Simulation summary

compound & space group & case & method & remark & result \\
\hline
tetragonal ordered MgSn0.5Si0.5As2 & I-4, #82 & substitutional P on the Si site, at the defect's most favorable μ limit & r2SCAN+rVV10 with HSE06 band edges & - & formation energy with Fermi level at valence band top (charge +1) 0.30 eV; formation energy with Fermi level at valence band top (charge 0) 1.71 eV; formation energy with Fermi level at valence band top (charge -1) 3.27 eV; formation energy with Fermi level at valence band top (charge -2) 5.43 eV; formation energy with Fermi level at valence band top (charge -3) 7.45 eV \\
cubic Bi12SnO20 & I23, #197 & O self-interstitial, at the defect's most favorable μ limit & r2SCAN with HSE06 band edges & further charges may be stable & formation energy with Fermi level at valence band top (charge +1) 1.39 eV; formation energy with Fermi level at valence band top (charge 0) 2.21 eV; formation energy with Fermi level at valence band top (charge -1) 3.78 eV; formation energy with Fermi level at valence band top (charge -2) 5.24 eV \\
hexagonal copper(I) thiocyanate (CuSCN) & P63mc, #186 & substitutional As on the S site, equilibrated with the crystal's decomposition phases & r2SCAN with HSE06 band edges & further charges may be stable & formation energy with Fermi level at valence band top (charge 0) 1.32 eV; formation energy with Fermi level at valence band top (charge -1) 2.60 eV \\
alpha-As2Te3 & C2/m & Te on As's site, site 4i at 0.12 0 0.44, in the growth that favours it most & r2SCAN+rVV10 with HSE06 band edges & further charges may be stable & formation energy with Fermi level at valence band top (charge -1) 1.49 eV \\
cotunnite hafnium oxide & - & substitutional F on the O site, 4c site at fractional coordinates (0.48, 0.25, 0.84), growth optimized for forming this defect & r2SCAN with HSE06 band edges & further charges may be stable & formation energy with Fermi level at valence band top (charge +1) -4.02 eV \\
3R-molybdenum sulfide selenide & R3m, #160 & S vacancy defect, at the defect's most favorable μ limit & r2SCAN+rVV10 with HSE06 band edges & - & formation energy with Fermi level at valence band top (charge +1) 2.25 eV; formation energy with Fermi level at valence band top (charge 0) 1.78 eV; formation energy with Fermi level at valence band top (charge -1) 2.66 eV; formation energy with Fermi level at valence band top (charge -2) 3.97 eV \\
alpha-PbO2-type GeO2 & Pbcn & F on O's site, in the growth that favours it most & r2SCAN with HSE06 band edges & further charges may be stable & formation energy with Fermi level at valence band top (charge +1) -2.55 eV; formation energy with Fermi level at valence band top (charge 0) 1.40 eV \\
K3Al2As3 & P21/m & C on As's site, site 2e at 0.31 0.25 0.47, in the growth that favours it most & r2SCAN+rVV10 with HSE06 band edges & further charges may be stable & formation energy with Fermi level at valence band top (charge 0) 1.36 eV; formation energy with Fermi level at valence band top (charge -1) 1.97 eV \\
orthorhombic BaGaF5 & P212121, #19 & substitutional O on the F site, Wyckoff site 4a, (x, y, z) = (0.02, 0.86, 0.0), atomic chemical potentials minimizing the defect formation energy & r2SCAN with HSE06 band edges & - & formation energy with Fermi level at valence band top (charge 0) 1.79 eV; formation energy with Fermi level at valence band top (charge -1) 5.38 eV \\
orthorhombic Ag3NbSe2S2 & Cmm2, #35 & substitutional W on the Nb site, at the defect's most favorable μ limit & r2SCAN+rVV10 with HSE06 band edges & - & formation energy with Fermi level at valence band top (charge +1) 0.79 eV; formation energy with Fermi level at valence band top (charge 0) 1.88 eV; formation energy with Fermi level at valence band top (charge -1) 3.90 eV \\
orthorhombic Ta2Ni3S8 & Pbam, #55 & antisite Ta on the Ni sublattice, 4g (0.15, 0.27, 0), in the defect's most favourable growth limit & r2SCAN with HSE06 band edges & further charges may be stable & formation energy with Fermi level at valence band top (charge +3) 0.93 eV; formation energy with Fermi level at valence band top (charge +1) 0.43 eV \\
triclinic RbSbBrF3 & P-1, #2 & Br self-interstitial, at the defect's most favorable μ limit & r2SCAN with HSE06 band edges & - & formation energy with Fermi level at valence band top (charge +1) 0.96 eV; formation energy with Fermi level at valence band top (charge 0) 2.39 eV; formation energy with Fermi level at valence band top (charge -1) 4.02 eV \\
trigonal CBTS (BaCu2SnS4) & P3121, #152 & substitutional K on the Ba site, at the defect's most favorable μ limit & r2SCAN with HSE06 band edges & - & formation energy with Fermi level at valence band top (charge 0) 0.88 eV; formation energy with Fermi level at valence band top (charge -1) 0.95 eV \\
MgSnN2 & I-42d & Sb on Sn's site, in equilibrium with the phases into which the crystal would decompose & r2SCAN with HSE06 band edges & further charges may be stable & formation energy with Fermi level at valence band top (charge +1) -1.26 eV; formation energy with Fermi level at valence band top (charge 0) 0.89 eV \\
orthorhombic ordered Sc0.5Al0.5N & Pmc21, #26 & substitutional Zr on the Sc site, at the defect's most favorable μ limit & r2SCAN with HSE06 band edges & - & formation energy with Fermi level at valence band top (charge +1) -2.08 eV; formation energy with Fermi level at valence band top (charge -1) 5.58 eV \\
orthorhombic SrIn2Se4 & Fddd, #70 & substitutional F on the Se site, Wyckoff site 32h, x = 0.01, y = 0.0, z = 0.16, growth conditions giving the lowest defect formation energy & r2SCAN+rVV10 with HSE06 band edges & - & formation energy with Fermi level at valence band top (charge +1) 0.18 eV; formation energy with Fermi level at valence band top (charge -1) 3.53 eV \\
α-PbO2-type tin dioxide & Pbcn, #60 & substitutional Al on the Sn site, at the defect's most favorable μ limit & r2SCAN with HSE06 band edges & further charges may be stable & formation energy with Fermi level at valence band top (charge 0) 2.07 eV; formation energy with Fermi level at valence band top (charge -1) 3.54 eV \\
rhombohedral MgGa2Se2S2 & R-3m, #166 & substitutional F on the Se site, at the defect's most favorable μ limit & r2SCAN+rVV10 with HSE06 band edges & - & formation energy with Fermi level at valence band top (charge +1) 1.37 eV; formation energy with Fermi level at valence band top (charge -1) 4.33 eV \\
monoclinic aluminum vanadate (AlVO4) & C2/m, #12 & substitutional N on the O site, 4i site at (0.14, 0, 0.01), under the growth conditions most favorable for the defect & r2SCAN with HSE06 band edges & further charges may be stable & formation energy with Fermi level at valence band top (charge +2) 0.33 eV; formation energy with Fermi level at valence band top (charge +1) 2.29 eV; formation energy with Fermi level at valence band top (charge 0) 4.04 eV; formation energy with Fermi level at valence band top (charge -1) 5.93 eV \\
orthorhombic calcium indium sulfide (CaIn2S4) & Cccm, #66 & antisite In on the S sublattice, Wyckoff 8l, (x, y, z) = (0.21, 0.93, 0), allowed chemical potentials minimizing the defect's ΔH_f & r2SCAN with HSE06 band edges & further charges may be stable & formation energy with Fermi level at valence band top (charge -3) 11.15 eV \\
monoclinic BaZr2F10 & C2/c, #15 & F vacancy defect, 8f site at (0.15, 0.21, 0.07), most favorable growth conditions for the defect & r2SCAN with HSE06 band edges & - & formation energy with Fermi level at valence band top (charge +1) -6.23 eV; formation energy with Fermi level at valence band top (charge -1) 8.74 eV \\
perovskite calcium hafnium sulfide & - & Hf vacancy defect, at the defect's most favorable μ limit & r2SCAN with HSE06 band edges & further charges may be stable & formation energy with Fermi level at valence band top (charge -2) 5.27 eV; formation energy with Fermi level at valence band top (charge -4) 7.01 eV \\
InTa(PO4)2(SO4) & Cc & Mg on In's site, in the growth that favours it most & r2SCAN with HSE06 band edges & further charges may be stable & formation energy with Fermi level at valence band top (charge -1) 2.95 eV \\
alpha-Si3N4 & P31c & interstitial As, in the growth that favours it most & r2SCAN with HSE06 band edges & further charges may be stable & formation energy with Fermi level at valence band top (charge +3) 0.07 eV; formation energy with Fermi level at valence band top (charge +2) 0.88 eV; formation energy with Fermi level at valence band top (charge +1) 3.01 eV; formation energy with Fermi level at valence band top (charge 0) 5.74 eV; formation energy with Fermi level at valence band top (charge -1) 9.27 eV; formation energy with Fermi level at valence band top (charge -2) 14.23 eV \\